Task: estimate the r²SCAN result for Al2MgO4 (space group #11).
Answer: r2SCAN-BTE phonon thermal conductivity at 300 K, maximised over all directions 11.12 W m⁻¹ K⁻¹

Q: What does r²SCAN give for alumotantite (TaAlO4)?
A: The r2SCAN-BTE phonon thermal conductivity at 300 K, maximised over all directions is 14.12 W m⁻¹ K⁻¹.

Q: What does r2SCAN+D4 give for AlSiS (space group R-3m) (temperature: 300)?
A: The r2SCAN-BTE phonon thermal conductivity at 300 K, maximised over all directions is 42.22 W m⁻¹ K⁻¹, the directionally averaged lattice thermal conductivity κ_l at 300 K for a monoisotopic composition (Peierls–Boltzmann equation, r2SCAN) is 29.87 W m⁻¹ K⁻¹, the τ_4ph⁻¹/τ_tot⁻¹ for heat-carrying modes (r2SCAN-BTE, T = 300 K) is 7.2 %, the mean free path above which phonons carry half of the heat at 300 K (Boltzmann transport, r²SCAN) is 81.3 nm, the lattice thermal conductivity along the a axis at 300 K from the Boltzmann transport equation with r2SCAN is 42.22 W m⁻¹ K⁻¹ and the κ_lat,b (300 K, BTE, r2SCAN) is 42.22 W m⁻¹ K⁻¹.

Task: estimate the r²SCAN result for BeZn2Te3 (space group #36) (temperature: 300).
Answer: r2SCAN-BTE phonon thermal conductivity at 300 K, maximised over all directions 14.16 W m⁻¹ K⁻¹, directionally averaged lattice thermal conductivity κ_l at 300 K for a monoisotopic composition (Peierls–Boltzmann equation, r2SCAN) 14.29 W m⁻¹ K⁻¹, τ_4ph⁻¹/τ_tot⁻¹ for heat-carrying modes (r2SCAN-BTE, T = 300 K) 10.9 %, mean free path above which phonons carry half of the heat at 300 K (Boltzmann transport, r²SCAN) 446.0 nm, lattice thermal conductivity along the a axis at 300 K from the Boltzmann transport equation with r2SCAN 13.63 W m⁻¹ K⁻¹ and κ_lat,b (300 K, BTE, r2SCAN) 13.45 W m⁻¹ K⁻¹

Q: What does r²SCAN give for Zn7HgCs28P14 (space group #148) (temperature: 300)?
A: The r2SCAN-BTE phonon thermal conductivity at 300 K, maximised over all directions is 0.30 W m⁻¹ K⁻¹, the directionally averaged lattice thermal conductivity κ_l at 300 K for a monoisotopic composition (Peierls–Boltzmann equation, r2SCAN) is 0.30 W m⁻¹ K⁻¹, the τ_4ph⁻¹/τ_tot⁻¹ for heat-carrying modes (r2SCAN-BTE, T = 300 K) is 14.9 %, the mean free path above which phonons carry half of the heat at 300 K (Boltzmann transport, r²SCAN) is 13.4 nm, the lattice thermal conductivity along the a axis at 300 K from the Boltzmann transport equation with r2SCAN is 0.30 W m⁻¹ K⁻¹ and the κ_lat,b (300 K, BTE, r2SCAN) is 0.30 W m⁻¹ K⁻¹.

Task: estimate the r²SCAN result for Al2Cu2TeS3 (space group #5).
Answer: r2SCAN-BTE phonon thermal conductivity at 300 K, maximised over all directions 6.36 W m⁻¹ K⁻¹

Task: estimate the r²SCAN result for behierite (TaBO4) (temperature: 300, grain: 20).
Answer: r2SCAN-BTE phonon thermal conductivity at 300 K, maximised over all directions 52.03 W m⁻¹ K⁻¹, directionally averaged lattice thermal conductivity κ_l at 300 K for a monoisotopic composition (Peierls–Boltzmann equation, r2SCAN) 46.25 W m⁻¹ K⁻¹, τ_4ph⁻¹/τ_tot⁻¹ for heat-carrying modes (r2SCAN-BTE, T = 300 K) 2.3 %, mean free path above which phonons carry half of the heat at 300 K (Boltzmann transport, r²SCAN) 191.5 nm, lattice thermal conductivity along the a axis at 300 K from the Boltzmann transport equation with r2SCAN 43.12 W m⁻¹ K⁻¹ and κ_lat,b (300 K, BTE, r2SCAN) 43.12 W m⁻¹ K⁻¹

Task: estimate the r2SCAN+rVV10 result for CdCu2SiSe4 (space group #7).
Answer: r2SCAN-BTE phonon thermal conductivity at 300 K, maximised over all directions 2.66 W m⁻¹ K⁻¹